Calculated properties

Ba2RhVO6 in Fm-3m by Hartree-Fock => unit cell volume (Z = 4) 504.1 Å³
matlockite-type BaClF in P4/nmm by r²SCAN+rVV10 => unit cell volume (Z = 2) 137.6 Å³, volume per atom 22.94 Å³
Cr2GeO5 in Cmcm by r²SCAN+U => unit cell volume (Z = 4) 344.3 Å³
Ti3TaNb2GeSi2 in Amm2 by DFT (r2SCAN) => unit cell volume 287.8 Å³, number of atoms in the cell 18, volume per atom 15.99 Å³
Ga2SbP in P-4m2 by DFT (PBE) => unit cell volume 101.5 Å³, number of formula units Z 1
LaOBiS2 in P4/nmm by MACE-MPA-0+D3(BJ) (machine-learned potential) => cell volume 223.0 Å³, number of formula units Z 2
Li3LuSc2Te6 in P-31m by DFT (r2SCAN) => unit-cell volume 319.3 Å³, number of formula units Z 1, volume per atom 26.61 Å³
KSr2SbO in P4/mmm by ωB97X => unit cell volume 136.6 Å³, number of atoms in the cell 5, volume per atom 27.32 Å³
SiGe3 in P-6m2 by DFT-LDA => volume of the unit cell (8 atoms) 169.4 Å³, volume per atom 21.18 Å³
TaNbAu in P4/nmm by AM05 => volume of the conventional unit cell 103.5 Å³, number of formula units Z 2, volume per atom 17.26 Å³
RbFeCr2O8 in C2/m by r²SCAN+U => unit-cell volume 383.0 Å³, number of atoms in the cell 24, volume per atom 15.96 Å³
NaV2O5 in Pmmn by r²SCAN+rVV10 => unit cell volume (16 atoms) 188.0 Å³, volume per atom 11.75 Å³